Calculated properties

* orthorhombic NaHF2 (space group Pnma), no spin: PBE computed direct band gap 6.43 eV